| compound | space group | functional | result |
|---|---|---|---|
| cubic zinc telluride | - | r2SCAN+D4 | conventional cell volume 225.8 Å³; number of formula units Z 4; volume per atom 28.22 Å³ |
| Mg2Rh3P | R-3m | r2SCAN meta-GGA | conventional cell volume (hexagonal axes) 268.9 Å³; number of atoms in the cell 18 |
| YTlSnI6 | P312 | r2SCAN meta-GGA | volume of the unit cell (9 atoms) 414.5 Å³ |
| Sc3Cu3SiGe2 | P-62m | DFT-LDA | unit-cell volume (Z = 1) 135.0 Å³ |
| Sr2PtZnN | P4/mmm | HSE06 hybrid DFT | unit cell volume (5 atoms) 113.7 Å³; volume per atom 22.74 Å³ |
| Zn2SeTe | P3m1 | Stillinger-Weber (force field) | unit-cell volume 102.6 Å³; number of formula units Z 1; volume per atom 25.64 Å³ |
| Pd8SbTe2 | C2/m | PET-OMat-S (machine-learned potential) | conventional cell volume 384.5 Å³; number of formula units Z 2 |
| GeSi5C6 | P31m | DFT (PBE) | conventional cell volume (12 atoms) 129.2 Å³; volume per atom 10.77 Å³ |
| La2MnC4 | Ibam | r2SCAN meta-GGA | cell volume 441.0 Å³; number of atoms in the cell 28 |
| ordered Ba0.5Ca0.5Zn | P4/mmm | r2SCAN meta-GGA | conventional cell volume 115.4 Å³; number of atoms in the cell 4 |
| barium copper sulfur fluoride | P4/nmm | HSE06 hybrid DFT | unit cell volume 153.6 Å³; number of atoms in the cell 8 |
| Y2S3 | Fddd | r2SCAN+rVV10 | volume of the conventional unit cell 2055 Å³; number of formula units Z 16; volume per atom 25.69 Å³ |
| NbRh3Cd2 | P4/mmm | DFT (PBEsol) | volume of the conventional unit cell (Z = 1) 95.48 Å³; volume per atom 15.91 Å³ |
| HgBe3Se4 | P-43m | DFT (PBEsol) | cell volume (Z = 1) 156.5 Å³ |
| rock-salt AgBr | Fm-3m | WC | unit-cell volume 184.6 Å³; number of atoms in the cell 8 |
| CuBe2GaS4 | I-4 | r2SCAN meta-GGA | cell volume (16 atoms) 261.4 Å³ |
| cubic trivanadium silicide | - | AM05 | unit-cell volume 100.2 Å³; number of atoms in the cell 8 |
| Ba2PdH6 | Cmce | r2SCAN meta-GGA | unit cell volume 518.8 Å³; number of formula units Z 4; volume per atom 14.41 Å³ |
| ordered PbS0.5Se0.5 | Imma | MACE-MPA-0 (machine-learned potential) | unit cell volume (32 atoms) 920.6 Å³ |
| lanthanum tantalum oxynitride | Cc | r2SCAN meta-GGA | conventional cell volume (Z = 4) 266.0 Å³; volume per atom 13.30 Å³ |
| In2GaSb2Bi | Cm | PET-MAD-S 1.6 (machine-learned potential) | unit cell volume 407.1 Å³; number of formula units Z 2 |
| MoIrCoNi | Pmmm | DFT-LDA | conventional cell volume 48.31 Å³; number of formula units Z 1 |
| magnesium silicon nitride | R3m | LAK | conventional cell volume (hexagonal axes) 130.5 Å³; number of atoms in the cell 12; volume per atom 10.87 Å³ |
| Pd8Sn3PbGe4 | Cm | DFT (PBE) | volume of the conventional unit cell (32 atoms) 600.4 Å³ |